DFT results

At the r²SCAN level, Ti2Ta3Nb2 in C2/m shows an energy above hull of 43 meV/atom, a cohesive energy of 6.55 eV/atom, a states at Fermi level of 1.42 per eV per atom, an unenhanced Sommerfeld coefficient of 23.52 mJ/(mol K²), a density of 11.01 g/cm³ and a formation energy with spin-orbit coupling of 0.034 eV/atom. According to r²SCAN, Y3PdZn2 in P-3m1 has an energy above hull of 9 meV/atom, a cohesive energy of 3.79 eV/atom, a states at Fermi level of 0.51 per eV per atom, an unenhanced Sommerfeld coefficient of 7.20 mJ/(mol K²) and a density of 6.30 g/cm³. At the r²SCAN level, BaNbS3 in Pm-3m shows an energy above hull of 59 meV/atom, a cohesive energy of 5.17 eV/atom, a states at Fermi level of 0.28 per eV per atom, an unenhanced Sommerfeld coefficient of 3.30 mJ/(mol K²) and a density of 4.67 g/cm³. According to r²SCAN, MgMnGe in P4/nmm has a vibrational entropy (50 K) of 6.3 J/(mol K), a vibrational entropy (100 K) of 27.0 J/(mol K), a vibrational entropy (200 K) of 65.4 J/(mol K), a vibrational entropy (298 K) of 92.4 J/(mol K), a vibrational entropy (600 K) of 143.1 J/(mol K) and a vibrational entropy (1000 K) of 180.9 J/(mol K). At the PBEsol+DMFT level, Ti4SnN2O in Amm2 shows an electronic heat capacity coefficient γ of 12.496 mJ/(mol K²). According to r²SCAN, Ho5Pt4 in Pnma has an energy above hull of 6 meV/atom, a states at Fermi level of 0.64 per eV per atom, an unenhanced Sommerfeld coefficient of 13.59 mJ/(mol K²) and a density of 13.22 g/cm³. According to r²SCAN, Ti2V3Mo4 in P-3m1 has an energy above hull of 44 meV/atom, a cohesive energy of 5.18 eV/atom, a states at Fermi level of 1.04 per eV per atom, an unenhanced Sommerfeld coefficient of 22.05 mJ/(mol K²) and a density of 7.85 g/cm³. At the r²SCAN level, Y3NiPd2 in P21/m shows an energy above hull of 16 meV/atom, a cohesive energy of 4.93 eV/atom, a states at Fermi level of 0.68 per eV per atom, an unenhanced Sommerfeld coefficient of 9.60 mJ/(mol K²) and a density of 6.91 g/cm³. At the PET-OMAD-S (machine-learned potential) level, B5N4Sb in I-4 shows a lowest optical phonon at the zone centre (negative if imaginary) of 301.2 cm⁻¹, a mean linear thermal expansion coefficient at 300 K of 5.663 10⁻⁶/K, a thermal expansion coefficient across the c axis at 300 K of 4.920 10⁻⁶/K, a thermal expansion coefficient along the c axis at 300 K of 7.151 10⁻⁶/K, a mean Grüneisen parameter at 300 K of 1.397 and a heat capacity at constant pressure at 300 K of 127.6 J/(mol K). According to r²SCAN, Na2Mg(CO3)2 in R-3 has an isochoric heat capacity (50 K) of 28 J/(mol K), an isochoric heat capacity (100 K) of 84 J/(mol K), an isochoric heat capacity (200 K) of 145 J/(mol K), an isochoric heat capacity (298 K) of 178 J/(mol K), an isochoric heat capacity (600 K) of 230 J/(mol K) and an isochoric heat capacity (1000 K) of 254 J/(mol K). At the r²SCAN level, Ti3TaMn8 in P3m1 shows an energy above hull of 0.0 meV/atom, a cohesive energy of 4.11 eV/atom, a states at Fermi level of 0.47 per eV per atom, an unenhanced Sommerfeld coefficient of 13.3 mJ/(mol K²), a density of 7.44 g/cm³ and a formation energy with spin-orbit coupling of -0.124 eV/atom. According to r²SCAN, Sc5Fe2Cu in I4/mcm has an energy above hull of 109 meV/atom, a cohesive energy of 4.20 eV/atom, a states at Fermi level of 0.72 per eV per atom, an unenhanced Sommerfeld coefficient of 13.60 mJ/(mol K²) and a density of 4.27 g/cm³. At the PBEsol+DMFT level, ordered W0.5Mo0.5Pt in I4/mmm shows an electronic heat capacity coefficient γ of 3.566 mJ/(mol K²). At the r²SCAN level, Sm2Co15Ga2 in R-3m shows an energy above hull of 83 meV/atom, a states at Fermi level of 0.65 per eV per atom, an unenhanced Sommerfeld coefficient of 29.3 mJ/(mol K²), a density of 8.87 g/cm³ and a net moment without 4f moments of 23.81 μB per formula unit. At the PBEsol+DMFT level, Ti4MnCu3 in P4/mmm shows an electronic heat capacity coefficient γ of 37.168 mJ/(mol K²). According to r²SCAN, Nb3Si2 in P4/mbm has a specific heat at 300 K of 0.336 J/(g K) and an electrons part of heat capacity of 2.0 J/(mol K). At the PBEsol+DMFT level, titanium(I) fluoride (TiF) in R-3m (external pressure of 3 GPa) shows an electronic heat capacity coefficient γ of 1.654 mJ/(mol K²). According to r²SCAN, Er2Ni2Al in Immm has an energy above hull of 0.0 meV/atom, a states at Fermi level of 0.54 per eV per atom, an unenhanced Sommerfeld coefficient of 6.40 mJ/(mol K²) and a density of 8.84 g/cm³. According to r²SCAN, zinc bisulfate (Zn(HSO4)2) in P21/c has a vibrational entropy (50 K) of 20 J/(mol K), a vibrational entropy (100 K) of 62 J/(mol K), a vibrational entropy (200 K) of 143 J/(mol K), a vibrational entropy (298 K) of 209 J/(mol K), a vibrational entropy (600 K) of 367 J/(mol K) and a vibrational entropy (1000 K) of 506 J/(mol K). According to r²SCAN, SrDy2O4 in Pnma has an isochoric heat capacity (50 K) of 30.1 J/(mol K), an isochoric heat capacity (100 K) of 72.1 J/(mol K), an isochoric heat capacity (200 K) of 123.9 J/(mol K), an isochoric heat capacity (298 K) of 147.0 J/(mol K), an isochoric heat capacity (600 K) of 166.6 J/(mol K) and an isochoric heat capacity (1000 K) of 171.5 J/(mol K). At the r²SCAN level, VMo2NiP4 in P-3m1 shows an energy above hull of 4 meV/atom, a cohesive energy of 4.98 eV/atom, a states at Fermi level of 0.34 per eV per atom, an unenhanced Sommerfeld coefficient of 6.40 mJ/(mol K²) and a density of 6.42 g/cm³. According to r²SCAN, DyPd2Ga in Pnma has an energy above hull of 0.0 meV/atom, a states at Fermi level of 0.54 per eV per atom, an unenhanced Sommerfeld coefficient of 5.08 mJ/(mol K²) and a density of 10.23 g/cm³. At the r²SCAN level, MnRhIr4 in C2/m shows an energy above hull of 24 meV/atom, a cohesive energy of 6.35 eV/atom, a states at Fermi level of 0.87 per eV per atom, an unenhanced Sommerfeld coefficient of 12.36 mJ/(mol K²), a density of 18.37 g/cm³ and a formation energy with spin-orbit coupling of -0.163 eV/atom. At the r²SCAN level, Mn2GaN in C2/m shows an energy above hull of 37 meV/atom, a cohesive energy of 3.94 eV/atom, a states at Fermi level of 0.42 per eV per atom, an unenhanced Sommerfeld coefficient of 3.96 mJ/(mol K²) and a density of 6.71 g/cm³. At the r2SCAN+rVV10 level, MgCd3S4 in P-43m shows an isochoric heat capacity (50 K) of 60.8 J/(mol K), an isochoric heat capacity (100 K) of 111.2 J/(mol K), an isochoric heat capacity (200 K) of 164.8 J/(mol K), an isochoric heat capacity (298 K) of 182.4 J/(mol K), an isochoric heat capacity (600 K) of 195.2 J/(mol K) and an isochoric heat capacity (1000 K) of 197.6 J/(mol K). At the r²SCAN level, BaAu2In2 in I4/mmm shows an energy above hull of 10 meV/atom, a cohesive energy of 3.38 eV/atom, a states at Fermi level of 0.60 per eV per atom, an unenhanced Sommerfeld coefficient of 7.10 mJ/(mol K²), a density of 9.63 g/cm³ and a formation energy with spin-orbit coupling of -0.658 eV/atom. At the r²SCAN level, PrAuPb in P63/mmc (remark: 4f levels left out) shows an energy above hull of 133 meV/atom, a states at Fermi level of 0.30 per eV per atom, an unenhanced Sommerfeld coefficient of 2.13 mJ/(mol K²), a density of 11.23 g/cm³ and a formation energy with spin-orbit coupling of -0.706 eV/atom. According to r2SCAN+rVV10, ordered La2BiAs0.5P0.5 in P2/m has an energy above hull of 33 meV/atom, a cohesive energy of 5.11 eV/atom, a states at Fermi level of 0.09 per eV per atom, an unenhanced Sommerfeld coefficient of 0.84 mJ/(mol K²), a density of 6.96 g/cm³ and a formation energy with spin-orbit coupling of -1.535 eV/atom. At the r2SCAN+rVV10 level, amorphous 70.1SiO2-19.5K2O-10.4Na2O (mol%) (remark: a learned potential made the glass; the cells have voids) shows a vibrational entropy at 300 K of 2.38 k_B per atom and a zero-point energy of 84.1 meV/atom. According to PBEsol+DMFT at 600 K with a fixed double counting, Ti4NiBi2 in I4/mcm has a magnetic ions' share of the states at the poorer edge of the gap by DMFT, taken as 0 if there is no gap or a wide band sets it of 0.00 % and an electronic heat capacity coefficient by DMFT of 30.73 mJ/(mol K²). At the PBEsol+DMFT level, VSnSe4 in C2/m (on the lattice of VPtSe4) shows an electronic heat capacity coefficient γ of 15.570 mJ/(mol K²). At the r²SCAN level, RuPd3In4 in P4/mmm shows an energy above hull of 52 meV/atom, a cohesive energy of 3.96 eV/atom, a states at Fermi level of 0.30 per eV per atom, an unenhanced Sommerfeld coefficient of 5.68 mJ/(mol K²) and a density of 10.64 g/cm³.